chalcopyrite copper aluminum diselenide, holes / PBEsol on HSE06 bands+SOC / total density-of-states effective mass at 300 K: 0.78 m₀ / effective DOS at 300 K: 1.7 ×10¹⁹ per cm³ / modelled thermoelectric power at 1 × 10¹⁸ carriers/cm³ and 300 K: 430 μV K⁻¹ / modeled (S²σ)_max at 300 K: 11 μW/(cm K²) / optical permittivity ε_opt: 6.50 / static dielectric constant ε0: 8.4